{"compound": "Ru (ruthenium)", "system": "-2% uniaxial strain along [1-100]", "method": "r²SCAN", "density of states N(E) averaged over approximately EF ± 0.2 eV [states/eV per atom]": 0.769, "⟨vF⟩ [10⁵ m/s]": 6.839, "axial stress under uniaxial loading (tensile positive) [GPa]": -11.18}
{"compound": "Ta2Zr2C3Si", "space_group": "Imm2", "method": "PBEsol", "density of states N(E) averaged over approximately EF ± 0.2 eV [states/eV per atom]": 0.273, "modulus of rigidity (Hill average) [GPa]": 138.9, "E_Hill [GPa]": 345.9, "polycrystalline Poisson's ratio ν (Hill average)": 0.245, "speed of sound (longitudinal, polycrystalline) [km/s]": 6.554, "isotropic aggregate VS [km/s]": 3.807}
{"compound": "Si2C", "space_group": "I-4m2", "system": "(100) surface, 6.5 Å film", "method": "PBEsol", "density of states N(E) averaged over approximately EF ± 0.2 eV [states/eV per atom]": 0.181}
{"compound": "V4ZrC4", "space_group": "I4/m", "method": "N12", "density of states N(E) averaged over approximately EF ± 0.2 eV [states/eV per atom]": 0.564}
{"compound": "Zn4AuZr", "space_group": "P6/mmm", "method": "HSE12s+SOC", "density of states N(E) averaged over approximately EF ± 0.2 eV [states/eV per atom]": 0.365}
{"compound": "PdNi2Co", "space_group": "P4/mmm", "system": "+1% biaxial strain in the (001) plane", "method": "PBEsol", "density of states N(E) averaged over approximately EF ± 0.2 eV [states/eV per atom]": 1.150, "⟨vF⟩ [10⁵ m/s]": 2.988, "DOS spin polarization near EF [%]": -66.85, "highest spin magnetic moment among all atomic sites [Bohr magnetons]": 1.778, "MAE (positive for easy axis) [meV per atom]": -0.039, "Ku [MJ/m³]": -0.543}
{"compound": "SnCo2Ni5", "space_group": "I4/mmm", "system": "at 5 GPa", "method": "PBEsol", "density of states N(E) averaged over approximately EF ± 0.2 eV [states/eV per atom]": 0.997, "DOS spin polarization near EF [%]": -50.06, "highest spin magnetic moment among all atomic sites [Bohr magnetons]": 1.679}
{"compound": "L11-ordered CuAu", "method": "LDA", "density of states N(E) averaged over approximately EF ± 0.2 eV [states/eV per atom]": 0.306, "⟨vF⟩ [10⁵ m/s]": 11.00}
{"compound": "NbWPt6", "space_group": "P4/mmm", "method": "rev-vdW-DF2", "density of states N(E) averaged over approximately EF ± 0.2 eV [states/eV per atom]": 1.498}
{"compound": "CoBaSi", "space_group": "P4/nmm", "method": "HSE06", "density of states N(E) averaged over approximately EF ± 0.2 eV [states/eV per atom]": 0.412, "DOS spin polarization near EF [%]": -42.88, "highest spin magnetic moment among all atomic sites [Bohr magnetons]": 0.040}
{"compound": "HfMo2N2", "space_group": "Immm", "method": "r²SCAN", "density of states N(E) averaged over approximately EF ± 0.2 eV [states/eV per atom]": 0.428, "modulus of rigidity (Hill average) [GPa]": 96.99, "E_Hill [GPa]": 261.8, "polycrystalline Poisson's ratio ν (Hill average)": 0.350, "speed of sound (longitudinal, polycrystalline) [km/s]": 6.159, "isotropic aggregate VS [km/s]": 2.961}
{"compound": "Sc3Pt2Ga3", "space_group": "P-62m", "system": "(10-10) surface, 6.1 Å film", "method": "r²SCAN", "remark": "doubtful", "density of states N(E) averaged over approximately EF ± 0.2 eV [states/eV per atom]": 0.684}
{"compound": "AgPt(10-11) surface", "space_group": "R-3m", "system": "9.6 Å film", "method": "PBEsol", "density of states N(E) averaged over approximately EF ± 0.2 eV [states/eV per atom]": 0.760}
{"compound": "Rh2SrB2(010) surface", "space_group": "Fddd", "system": "9.3 Å film", "method": "r²SCAN", "density of states N(E) averaged over approximately EF ± 0.2 eV [states/eV per atom]": 0.420}
{"compound": "AgSn2InTe4", "space_group": "P2/m", "system": "-1.5% biaxial strain in the (100) plane", "method": "HSE06", "density of states N(E) averaged over approximately EF ± 0.2 eV [states/eV per atom]": 0.344}
{"compound": "Cu4PtAl5", "space_group": "P4/mmm", "method": "PBEsol", "density of states N(E) averaged over approximately EF ± 0.2 eV [states/eV per atom]": 0.260}
{"compound": "Co3Fe2Ge", "space_group": "P-3m1", "method": "HSE06", "density of states N(E) averaged over approximately EF ± 0.2 eV [states/eV per atom]": 0.112, "DOS spin polarization near EF [%]": 99.88, "highest spin magnetic moment among all atomic sites [Bohr magnetons]": 3.304}
{"compound": "Ag3O4 (silver(II,III) oxide)", "system": "(010)-oriented film, about 9 Å thick, with S for the outermost O", "method": "r²SCAN", "density of states N(E) averaged over approximately EF ± 0.2 eV [states/eV per atom]": 0.347}
{"compound": "Co2Ni3", "space_group": "Immm", "method": "BEEF-vdW", "density of states N(E) averaged over approximately EF ± 0.2 eV [states/eV per atom]": 1.085, "DOS spin polarization near EF [%]": -73.61, "highest spin magnetic moment among all atomic sites [Bohr magnetons]": 1.704}
{"compound": "NiPt2Y3", "system": "(110)-oriented film, about 12 Å thick ({110} on the underlying cubic axes)", "method": "SG4", "density of states N(E) averaged over approximately EF ± 0.2 eV [states/eV per atom]": 0.645}
{"compound": "ZnPdLaCa", "space_group": "Amm2", "method": "TPSS", "density of states N(E) averaged over approximately EF ± 0.2 eV [states/eV per atom]": 0.755, "⟨vF⟩ [10⁵ m/s]": 3.294}
{"compound": "CdZnCe", "space_group": "P-62m", "method": "HSE06", "density of states N(E) averaged over approximately EF ± 0.2 eV [states/eV per atom]": 0.568, "DOS spin polarization near EF [%]": -2.05, "highest spin magnetic moment among all atomic sites [Bohr magnetons]": 1.017}
{"compound": "Al2NiTi", "space_group": "Cmcm", "system": "on the lattice of ScNiAl2", "method": "N12", "density of states N(E) averaged over approximately EF ± 0.2 eV [states/eV per atom]": 0.733}
{"compound": "Zn2Rh4TiMg", "space_group": "P4/mmm", "system": "+3.6% shear strain between [100] and [001]", "method": "LDA", "density of states N(E) averaged over approximately EF ± 0.2 eV [states/eV per atom]": 0.372, "ΔE vs. the undeformed cell [meV per atom]": 5.841, "shearing stress [GPa]": 3.892}
{"compound": "CaAg2Ga2", "space_group": "P4/nmm", "system": "(100) surface, 4.3 Å film", "method": "r²SCAN", "remark": "doubtful", "density of states N(E) averaged over approximately EF ± 0.2 eV [states/eV per atom]": 0.617}
{"compound": "D019 SnTi3", "system": "-0.75% uniaxial strain along [0001]", "method": "r²SCAN", "remark": "doubtful: the average over energy may be far from the value at the Fermi level itself, and can even change the other way", "density of states N(E) averaged over approximately EF ± 0.2 eV [states/eV per atom]": 1.020}
{"compound": "AlCaCl6", "space_group": "Fm-3m", "method": "r2SCAN+D4", "density of states N(E) averaged over approximately EF ± 0.2 eV [states/eV per atom]": 1.043}
{"compound": "Al2Cu2PtIrTi2", "space_group": "P-4m2", "method": "LAK", "density of states N(E) averaged over approximately EF ± 0.2 eV [states/eV per atom]": 0.591}
{"compound": "Pd6MgY", "space_group": "P4/mmm", "method": "LDA", "density of states N(E) averaged over approximately EF ± 0.2 eV [states/eV per atom]": 0.903}
{"compound": "Fe2AlSi", "space_group": "P4/mmm", "system": "-1.2% biaxial strain in the (100) plane", "method": "HSE06", "density of states N(E) averaged over approximately EF ± 0.2 eV [states/eV per atom]": 0.258, "⟨vF⟩ [10⁵ m/s]": 6.334, "ΔE vs. the undeformed cell [meV per atom]": 5.089, "mean in-plane stress (negative in compression) [GPa]": -6.499}
{"compound": "HfTiS2Se2", "space_group": "P-3m1", "system": "at 6 GPa", "method": "r2SCAN+D3(BJ)", "density of states N(E) averaged over approximately EF ± 0.2 eV [states/eV per atom]": 0.143}
{"compound": "Pt2GeSi", "space_group": "P4/nmm", "method": "r²SCAN", "density of states N(E) averaged over approximately EF ± 0.2 eV [states/eV per atom]": 0.184}